Computed values

When B4HfZr in P6/mmm is calculated with G0W0@r2SCAN, the inelastic mean free path of electrons at 5 eV from one-shot GW is 3.2 nm.
We ran r2SCAN+U on BaLaMnO6Sn in Cm and found that its Curie point Tc is 38 K, its T_MFA is 53 K, its θCW is 53 K, its energy width of the spin-wave spectrum is 14 meV, its spin wave stiffness parameter Dsw is 31 meV Å² and its exchange stiffness constant Aex is 0.37 pJ/m.
We ran r2SCAN on Hf3Ni2Zn9 in Immm and found that its interband contribution to ε2 at 3 eV is 13 and its interband contribution to ε2 at 5 eV is 10.
When holes in Zr2Ru3Sb2 in R3m is calculated with r2SCAN+SOC (remark: The undoped crystal's own electrons and holes change the coefficient by 10 μV/K or more up to 10¹⁸ per cm³ at 600 K and up to 10¹⁹ at 900 K, and the second set's often at heavier doping and lower temperature too. Those values hang on the gap, and on giving electrons and holes the same relaxation time. HSE06 gives these bands a gap of 1.15 eV), the absolute Seebeck coefficient S(T = 600 K) at doping level N = 1e+18 cm⁻³ is 548 μV K⁻¹, the absolute Seebeck coefficient S(T = 600 K) at doping level N = 1e+19 cm⁻³ is 373 μV K⁻¹, the absolute Seebeck coefficient S(T = 600 K) at doping level N = 1e+20 cm⁻³ is 194 μV K⁻¹ and the absolute Seebeck coefficient S(T = 600 K) at doping level N = 1e+21 cm⁻³ is 68 μV K⁻¹.
When NbS in P-6m2 (+0.75% biaxial strain in the (0001) plane) is calculated with HSE06, the theoretical Eg is 0.00 eV.
We ran HSE06 on a sulfur atom occupying an oxygen lattice site in alpha-MoO3 in Pnma (4c (0.23, 0.25, 0.03)) (remark: further charges may be stable) and found that its zero-phonon energy for hole capture at a centre of charge +3 is 1.81 eV and its mean phonon energy Eph for capture of a hole by the +3 charge state is 101 meV.
We ran r2SCAN on NbSbSi in P4/nmm and found that its interband contribution to ε2 at 3 eV is 26 and its interband contribution to ε2 at 5 eV is 20.
When Br5CdMnTl in C2/c is calculated with r2SCAN+U+rVV10, the hull distance is 71 meV/atom, the crystal density is 5.02 g/cc and the formation energy per atom including spin-orbit coupling is -1.021 eV atom⁻¹.
When hexagonal B2Ti is calculated with r2SCAN, the unscreened plasma frequency is 3.8 eV, the root-mean-square Fermi velocity is 0.59 ×10⁶ m/s, the ħω_ln is 52 meV, the coupling-weighted RMS phonon energy is 64 meV, the EPC constant λ × second moment of the phonon energy ⟨ω²⟩ is 490 meV² and the median phonon energy weighted by α²F(ω)/ω is 42 meV.
We ran r2SCAN on Ag3Sc2GeSe6 in C2/m and found that its 4d-projected electron count per Ag site in the occupied bands is 9.9, its band center ε_4d − EF of occupied Ag states is -3.57 eV, its 3d-projected electron count per Sc site in the occupied bands is 1.6, its 4s-projected electron count per Ge site in the occupied bands is 1.7, its band center ε_4s − EF of occupied Ge states is -7.40 eV and its 4p-projected electron count per Ge site in the occupied bands is 2.0.
We ran r2SCAN on Mo2TaTi2 in R-3m (remark: the magnetic order is undecided) and found that its maximum local magnetic moment is 0.10 μ_B, its volume magnetization μ0M is 0.04 T, its absolute DOS spin polarization at EF is 3 % and its energy by which FM order is favored over the best competing order is 0.0 meV per magnetic atom.
We ran PET-OMat-S (machine-learned potential) on CGaLa3 in Pm-3m (remark: without LO-TO splitting) and found that its highest Γ-point phonon frequency is 129 cm⁻¹.